{"formula": "Ti4IrCu", "sg": "P4/mmm", "xc": "r²SCAN", "distance to the convex hull [meV/atom]": 29, "crystal binding energy relative to isolated atoms [eV per atom]": 5.39, "electronic density of states at the Fermi level N(E_F) [per eV per atom]": 0.46, "bare Sommerfeld coefficient [mJ/(mol K²)]": 6.54, "mass density [g/cm³]": 8.07, "formation energy E_f calculated with spin–orbit coupling (SOC) [eV per atom]": -0.426}
{"formula": "Sr6Ga2Al", "sg": "Immm, #71", "xc": "r²SCAN", "distance to the convex hull [meV/atom]": 48, "crystal binding energy relative to isolated atoms [eV per atom]": 2.47, "electronic density of states at the Fermi level N(E_F) [per eV per atom]": 0.73, "bare Sommerfeld coefficient [mJ/(mol K²)]": 15.48, "mass density [g/cm³]": 3.35}